Computed values

orthorhombic MoO3(100) covered by cubic BaF2(111) was studied in r²SCAN+rVV10, where its work of separation equals 0.246 J/m², its shortest distance across equals 2.88 Å and its interface dipole equals -0.0823 eV.
Within vdW-DF2, In2TeS4 (space group #12) is found to have a formation energy of -0.43 eV per atom.
Mg2SiTeSe3 (space group #8) was studied in DFT-r2SCAN, where its mean distance from Se to its nearest neighbour equals 2.283 Å and its mean distance from Te to its nearest neighbour equals 2.501 Å.
ThRuGa2 (space group #11) was studied in DFT-r2SCAN, where its mean Bader charge (Th) equals 1.56 e, its mean Bader charge (Ru) equals -1.10 e and its mean Bader charge (Ga) equals -0.23 e.